BaYAgTe3 [Cmcm] | LDA | unit cell volume (24 atoms) 718.7 Å³
Ba2VGe2O8 [P4bm] | PBE+U | conventional cell volume (26 atoms) 424.8 Å³
GeSi19C20 [P3m1] | r²SCAN+rVV10 | unit cell volume 830.4 Å³ | number of atoms in the cell 80 | volume per atom 10.38 Å³
Ge2Ni2Th [No. 139] | SevenNet-l3i5 (machine-learned potential) | volume of the conventional unit cell 170.2 Å³ | number of formula units Z 2
tricopper silicide (Cu3Si) [No. 194] | MS-B86bl | volume of the unit cell (Z = 2) 92.93 Å³
LiO6V2Y [No. 137] | r²SCAN | cell volume V 400.8 Å³ | number of atoms in the cell 40
Ir3Si4W [No. 11] | r²SCAN | volume of the conventional unit cell (Z = 4) 452.8 Å³
cubic cesium hexabromostannate | r²SCAN+SOC | cell volume V (Z = 4) 1326 Å³
ferroelectric lithium tantalate [No. 161] | SevenNet-0 (machine-learned potential) | cell volume (hexagonal axes) 326.5 Å³ | number of formula units Z 6
BrHgPSr [No. 25] | PET-OMAD-S+D3(BJ) (machine-learned potential) | volume of the conventional unit cell 107.0 Å³ | number of formula units Z 1
Al2AsInP2 [No. 119] | GGA-PBEsol | unit cell volume (Z = 2) 273.7 Å³
AlCo10Mo [No. 148] | SevenNet-l3i5 (machine-learned potential) | unit cell volume (hexagonal axes, 36 atoms) 407.7 Å³ | volume per atom 11.32 Å³
ordered TaAs0.5P0.5 [No. 7] | r²SCAN+D3(BJ) | cell volume 130.4 Å³ | number of atoms in the cell 8 | volume per atom 16.31 Å³
ordered SnZr0.5Ti0.5O3 [No. 123] | GGA-PBEsol | unit cell volume (10 atoms) 129.9 Å³
alpha-cesium antimony chloride [No. 150] | LAK | volume of the unit cell (14 atoms) 465.6 Å³ | volume per atom 33.26 Å³
EuTiO3 [Pm-3m] | MACE-MPA-0 (machine-learned potential) | cell volume V (5 atoms) 61.23 Å³
MnP-type nickel germanide | PET-OMAD-S (machine-learned potential) | cell volume V (Z = 4) 104.8 Å³
AsP2Sb [No. 8] | optB88-vdW | unit-cell volume 634.7 Å³ | number of formula units Z 6 | volume per atom 26.45 Å³
SrAlH4I [P-1] | r²SCAN+rVV10 | cell volume 273.8 Å³ | number of atoms in the cell 14
TiRu2Si [Fm-3m] | r²SCAN | volume of the unit cell (Z = 4) 212.5 Å³
InF3 [R-3c] | r²SCAN | volume of the conventional unit cell (hexagonal axes, 24 atoms) 355.2 Å³
ordered In0.5Ga0.25Al0.25Sb [No. 8] | LDA | unit-cell volume (16 atoms) 492.2 Å³ | volume per atom 30.76 Å³
3R-MoSSe | MACE-MPA-0+D3(BJ) (machine-learned potential) | unit cell volume (hexagonal axes, 9 atoms) 167.9 Å³ | volume per atom 18.65 Å³
EuO6SrTi2 [No. 121] | PET-OMat-S (machine-learned potential) | volume of the unit cell 243.3 Å³ | number of atoms in the cell 20
tungsten ditelluride (WTe2) [No. 31] | PBE+D3(BJ) | volume of the conventional unit cell (Z = 4) 296.9 Å³
GeIr2Ti [No. 225] | PET-OMat-S (machine-learned potential) | unit cell volume (Z = 4) 240.1 Å³
Zn3SeTe2 [Imm2] | Stillinger-Weber (force field) | volume of the conventional unit cell (Z = 2) 317.4 Å³
Au3Hf [No. 59] | MACE-MPA-0 (a learned potential that was trained on PBE), at its own relaxed structure and not DFT's | cell volume (8 atoms) 146.5 Å³
ordered Sn0.5Ge0.5Se [No. 11] | r²SCAN | volume of the unit cell 213.4 Å³ | number of atoms in the cell 8
Co4NiSc5 [No. 123] | SevenNet-l3i5 (machine-learned potential) | volume of the conventional unit cell 153.6 Å³ | number of formula units Z 1
MnMoO7Ti [No. 2] | PBE+U | volume of the conventional unit cell 289.6 Å³ | number of atoms in the cell 20
FeNi2O4 [Fd-3m] | GGA-PBE (remark: doubtful) | unit cell volume 533.6 Å³ | number of formula units Z 8 | volume per atom 9.528 Å³